{"compound": "PuLaO2Te", "space_group": "I4mm", "method": "r2SCAN shifted to the HSE06 gap", "computed onset–gap separation (E_onset − E_gap) [eV]": 0.07, "photon energy at which the direct absorption coefficient reaches 10 μm⁻¹ [eV]": 2.56, "589 nm absorption coefficient due to k-conserving transitions [per μm]": 0.00, "ideal solar conversion efficiency of a 0.5 micron thick PV cell without phonon-assisted absorption [%]": 14.1}
{"compound": "InTlK2Cl6", "space_group": "R3", "method": "r2SCAN+rVV10", "principal component of the electric field gradient at the thallium site [×10²¹ V/m²]": 3.35, "EFG asymmetry parameter η at the Tl site": 0.00, "principal component of the electric field gradient at the indium site [×10²¹ V/m²]": 0.36, "EFG asymmetry parameter η at the In site": 0.00, "In NQCC (absolute value) [MHz]": 6.80, "highest pure quadrupole resonance frequency of indium [MHz]": 1.13}
{"compound": "Ti2Sc3Cs3S10", "space_group": "Cm", "method": "rev-vdW-DF2", "enthalpy of formation [eV per atom]": -1.71}
{"compound": "RbTmO2", "space_group": "R-3m", "system": "C on O's site, in the growth that favours it most", "method": "r2SCAN with HSE06 band edges", "remark": "further charges may be stable", "ΔEf(q = +4) with the Fermi energy at the VBM [eV]": -3.60, "ΔEf(q = +1) with the Fermi energy at the VBM [eV]": 2.93, "ΔEf(q = 0) with the Fermi energy at the VBM [eV]": 5.01, "ΔEf(q = -1) with the Fermi energy at the VBM [eV]": 8.51, "ΔEf(q = -2) with the Fermi energy at the VBM [eV]": 12.74}
{"compound": "TiTbGe", "space_group": "I4/mmm", "method": "r²SCAN", "Tb-5d N(EF) per eV per Tb atom": 0.44, "Ti-3d N(EF) per eV per Ti atom": 0.69, "Ge-4s N(EF) per eV per Ge atom": 0.004, "Ge-4p N(EF) per eV per Ge atom": 0.091}
{"compound": "Pd2Rb3F7", "space_group": "I4/mmm", "method": "r²SCAN", "magnetic moment [Bohr magnetons per atom]": 0.00}
{"compound": "SnIrBa2N", "space_group": "P4/mmm", "method": "r2SCAN+rVV10", "ε2^inter(0.5 eV)": 72, "ε2^inter(0.75 eV)": 44, "ε2^inter(1 eV)": 33, "ε2^inter(1.25 eV)": 17, "ε2^inter(1.5 eV)": 10, "ε2^inter(2 eV)": 4.7}
{"compound": "Fe3Mo2B2", "space_group": "Cmmm", "method": "r2SCAN with spin–orbit coupling", "MCA constant [MJ/m³]": 0.52, "MCA energy [meV per magnetic atom]": 0.084, "anisotropy field Ba [T]": 1.1, "κ (magnetic hardness)": 0.67, "upper limit of the energy product [kJ/m³]": 286, "magnetic polarization J (spin only) [T]": 1.20}
{"compound": "ZrLiSe2", "space_group": "P-3m1", "method": "r²SCAN", "density of states within about 0.2 eV of the Fermi energy [states/eV per atom]": 0.401, "mean carrier speed at the Fermi energy [10⁵ m/s]": 5.238, "unscreened plasma energy averaged over polarisation directions [eV]": 4.024, "basal-plane Drude plasma energy ħω_p [eV]": 4.780, "Drude plasma energy ħω_p along the c axis [eV]": 1.698, "product of resistivity and electron mean free path, averaged over directions [10⁻¹⁶ Ω m²]": 17.64}
{"compound": "AgCs2As", "space_group": "Cmcm", "system": "+4.5% biaxial strain in the (001) plane, other dimensions held", "method": "r²SCAN", "lowest zone-center optical phonon frequency (negative if imaginary) [cm-1]": 30.27}
{"compound": "wurtzite AlN", "system": "V_N-S_N", "method": "r²SCAN", "remark": "S_N–v_N(+4) may not be converged", "(4+/3+) transition level above the valence band [eV]": -0.23}
{"compound": "AlAsP (P fraction 0.1875)/InGaP (In fraction 0.5) heterojunction, pseudomorphic on GaAs(001)", "method": "HSE06 with spin–orbit coupling", "barrier height for electrons going from AlAs0.8125P0.1875 to In0.5Ga0.5P [eV]": 0.133, "barrier height for holes going from AlAs0.8125P0.1875 to In0.5Ga0.5P [eV]": -0.153, "computed energy gap of AlAs0.8125P0.1875 [eV]": 1.959, "computed energy gap of In0.5Ga0.5P [eV]": 1.940}
{"compound": "La2Sr2O2S3", "space_group": "C2/m", "method": "r²SCAN", "volume [Å³ per atom]": 25.3}
{"compound": "CuNiRhTi", "space_group": "Pmmm", "method": "HSEsol", "lowest zone-center optical phonon frequency (negative if imaginary) [cm-1]": 167.9}
{"compound": "C3H10I3NO3Pb", "space_group": "C2", "method": "r2SCAN+rVV10", "enthalpy of formation [eV per atom]": -0.63}
{"compound": "MnTl3Sb2Te6", "space_group": "C2/m", "method": "r2SCAN+rVV10", "dNN(Mn–Te) [Å]": 2.89, "dNN(Sb–Te) [Å]": 3.06, "dNN(Tl–Te) [Å]": 3.29}
{"compound": "Ba3ThSe5S2", "space_group": "Imm2", "system": "Th vacancy", "method": "DD-RSH-CAM", "(2-/4-) transition level above the valence band [eV]": 2.05, "(2-/4-) transition level below the conduction band [eV]": 0.90}
{"compound": "Ga3Au2Sc3", "space_group": "P-62m", "method": "r²SCAN", "volume [Å³ per atom]": 18.9}
{"compound": "Pd3IrSc4", "space_group": "P4/mmm", "method": "r²SCAN", "magnetization [T]": 0.005, "degree of spin polarisation at the Fermi energy [%]": 7}
{"compound": "NpFeO4", "space_group": "P2_1/c", "method": "HSE06", "largest sphere-integrated Fe moment magnitude [μ_B]": 3.48, "largest sphere-integrated Np moment magnitude [μ_B]": 1.07}
{"compound": "Bi2Pd3Se", "space_group": "C2/c", "method": "r²SCAN", "colour parameter L*": 84, "a* value": 0.00, "CIELAB b*": 2, "CIELAB chroma": 2}
{"compound": "GaPoBr", "space_group": "P2_1/c", "system": "Zn_Ga, in the growth that favours it most", "method": "r2SCAN+rVV10 with HSE06 band edges", "remark": "further charges may be stable", "energy of defect formation with the Fermi level at the gap centre [eV]": 0.53}
{"compound": "H2MnAsO5", "space_group": "C2/c", "system": "V_O⁰ (next to 1 As and 1 Mn), 36-atom cell", "method": "SCAN+rVV10", "remark": "not the ground state", "computed largest gap near EF [eV]": 1.083, "computed ε(lowest unoccupied) − ε(highest occupied) [eV]": 1.083}
{"compound": "C4H5N3Se5", "space_group": "P-1", "method": "r2SCAN+D3(BJ)", "lowest zone-center optical phonon frequency (negative if imaginary) [cm-1]": 22.44}